Crystal; Symmetry; Case; Method; Result
orthorhombic RbMnAuTe₂; No. 67; -; r2SCAN+rVV10; magnetic moment per atom 0.00 Bohr magnetons per atom
CaMgAu4Zn2; R-3m; -; r²SCAN; "V_zz(Ca) -0.53 ×10²¹ V/m²; calcium electric field gradient (EFG) asymmetry parameter 0.00; Ca quadrupolar coupling constant C_Q (absolute value) 0.526 MHz; highest zero-field quadrupole resonance frequency of the Ca nuclei 0.113 MHz; V_zz(Mg) 0.03 ×10²¹ V/m²; V_zz(Zn) 4.25 ×10²¹ V/m²"
HP-VPP; -; -; HSE06; "high-frequency relative permittivity 3.38; optical refractive index 1.84; refractive index anisotropy (Δn) 0.128; R (below E_g) 0.087; clamped-ion polarisability 15.7 Å³ per formula unit"
hexagonal Y₃BeCrS₇; No. 173; -; r²SCAN; "K/μ 1.42; longitudinal wave speed c_L 5.47 km/s; transverse speed of sound 3.30 km/s; mean sound speed 3.65 km/s; θ_Debye 400 K; minimum lattice thermal conductivity κ_min 0.91 W m-1 K-1"
monoclinic MnH₂S₂; No. 12; -; r2SCAN+rVV10; conduction-band effective mass 1.20 m0
rhombohedral Ta₂Cr₃Ga; No. 166; -; r²SCAN; "unscreened Drude ħω_p 4.22 eV; minimum unscreened ħω_p over polarizations 4.15 eV; lowest volume plasmon energy E_p 21.09 eV; percentage of solar radiation absorbed by an opaque slab 38 %; visible light transmission (VLT) through a 10 nm film 14 %; hyperbolic window width 0.00 eV"
orthorhombic La₂IrCu₃; No. 69; -; r²SCAN; "occupation n_5d per La atom 2.2; barycentre of the filled part of the La 5d band referenced to the Fermi energy -2.61 eV; occupation n_4f per La atom 0.2; barycentre of the filled part of the La 4f band referenced to the Fermi energy -2.10 eV; occupation n_5d per Ir atom 8.2; barycentre of the filled part of the Ir 5d band referenced to the Fermi energy -2.39 eV"
TiPd4Al5; P4/mmm; -; r²SCAN; ΔE_f -0.80 eV per atom
MgZnCdBeSe4; I-4; -; TASK; calculated electronic band gap 3.42 eV
hexagonal scandium oxysulfide; No. 194; Ni incorporated on the Sc sublattice (Ni_Sc); r2SCAN with HSE06 band edges; "zero-phonon line energy E_ZPL for capture of a hole by the defect with charge -2 2.69 eV; average vibrational quantum for hole capture by a center of charge -2 38 meV; peak photon energy emitted if hole capture by the -2 charge state is radiative 1.87 eV"
monoclinic Tb₄Ni₁₀Ga₂₁; No. 12; -; r²SCAN; "average atomic basin volume of terbium from Bader analysis 16.0 Å^3; average atomic basin volume of nickel from Bader analysis 14.2 Å^3; average atomic basin volume of gallium from Bader analysis 15.4 Å^3"
C38H24Co2N6O10; P-1; -; r2SCAN+rVV10; "average net Bader charge per N atom -1.34 e; average net Bader charge per H atom 0.13 e; average net Bader charge per Co atom 1.40 e; average net Bader charge per C atom 0.39 e; average net Bader charge per O atom -1.26 e"
Cu₂CdGeS₄(110)/AgAlSe₂(103) heterointerface; -; -; r2SCAN+rVV10 with HSE06 band edges; "valence band step from AgAlSe₂ to Cu₂CdGeS₄ 0.72 eV; conduction band step from AgAlSe₂ to Cu₂CdGeS₄ 0.10 eV"
Zr2Co3Zn; R-3m; -; r²SCAN; mean atomic volume 14.7 Å3/atom
orthorhombic TlCuHfSeS₂; No. 63; -; HSE06; "calculated smallest direct gap 1.44 eV; calculated E_g (with SOC) 1.22 eV; calculated direct band gap with SOC 1.42 eV"
Ta6NbPt; Amm2; -; r²SCAN; "V_zz(Nb) 1.19 ×10²¹ V/m²; Nb quadrupolar coupling constant C_Q (absolute value) 9.21 MHz; highest zero-field quadrupole resonance frequency of the Nb nuclei 1.49 MHz"
tetragonal Fe₃Co₄Ga; No. 123; -; r²SCAN; "modulus of rigidity 115 GPa; Young's modulus 291 GPa"
Ti2Cu2GeSiSb2; P-4m2; -; WC; density of states N(E) averaged over approximately E_F ± 0.2 eV 0.342 states/eV per atom
orthorhombic TlCuThSe₃; No. 63; -; HSE06; magnetic moment per atom 0.00 Bohr magnetons per atom
monoclinic NaRhF₅; No. 15; -; r2SCAN shifted to the HSE06 gap; "static refractive index n(0) 1.66; high-frequency relative permittivity 2.77; index of refraction at 589 nm 1.73; long-wavelength birefringence 0.061; birefringence value (Δn) at λ = 589 nm 0.063; optical absorption edge at 1 μm⁻¹ (direct transitions only) 2.53 eV"
rhombohedral Sr₃SmRhO₆; No. 167; temp. 600 K; r²SCAN; "cubic anharmonic force as a percentage of the harmonic force at classical thermal displacements 21; 4ph percentage of the scattering rate of heat-carrying modes 9; percentage contribution of tunneling to thermal conductivity 21"
cubic ScTiCo₂(110) slab; No. 225; film thickness 6.4 Å; LDA; work function φ 3.71 eV
ThCr2B6; Immm; -; r²SCAN; "occupation n_2p per B atom 2.4; barycentre of the filled part of the B 2p band referenced to the Fermi energy -4.98 eV"
monoclinic Ba₃Ag₃Sn₈; No. 12; -; r²SCAN; calculated electronic band gap 0.00 eV